tetragonal B2Al3As5 (I-4m2) / DFT (PBEsol) / volume 18.8 Å³ per atom